Crystal	Symmetry	Case	Theory	Remark	ΔE_sub [eV]
gamma-Ti3O5	C2/c	Cu atom occupying a Ti lattice site (Cu_Ti) (site 2 of 2), 1 in every 12 substituted	PET-OMat-S (machine-learned potential)	-	3.4
Sr5Ca2	C2/m	La atom occupying a Ca lattice site (La_Ca), 1 in every 8 substituted	GGA-PBEsol	-	0.6
V3Sn	P4/mmm	Pb atom occupying a Sn lattice site (Pb_Sn), 1 in every 8 substituted	r2SCAN+SOC	doubtful: it includes the strain energy of another functional's geometry	1.1
Cu10Sn3	P6_3/m	Ni atom occupying a Cu lattice site (Ni_Cu) (site 2 of 4), 1 in every 20 substituted	SevenNet-l3i5 (machine-learned potential)	-	-0.1
Sn7Ge2Si5	Imm2	Ga substituting for Sn (site 6 of 7), 1 in 14	PET-MAD-S 1.6 (machine-learned potential)	-	-0.3
NiAs-type AlAs	P6_3/mmc	Si atom occupying an As lattice site (Si_As), 1 in every 36 substituted	optPBE-vdW	doubtful: it includes the strain energy of another functional's geometry	1.2
AlNbCN	P3m1	Cl substituting for C, 1 in 9	GGA-PBEsol	-	-0.7
Al2BP2As	P3m1	Si atom occupying an As lattice site (Si_As) (next to 4 Al), 1 in every 8 substituted	SCAN+rVV10	doubtful: it includes the strain energy of another functional's geometry	1.9
BaScAuTe3	Cmcm	Se substituting for Te (3-fold site), 1 in 18	MACE-MPA-0 (machine-learned potential)	-	-0.4
Pt9Zn2Sn	P4/mmm	Ni substituting for Pt (site 1 of 4), 1 in 18	r²SCAN	-	0.2
Hf2Ge3SiN8	Cm	Sb atom occupying a Ge lattice site (Sb_Ge) (3-fold site), 1 in every 6 substituted	SevenNet-0+D3(BJ) (machine-learned potential)	-	1.1
Zn2SiO4	I-42d	Zr atom occupying a Zn lattice site (Zr_Zn), 1 in every 8 substituted	HSE	-	-1.1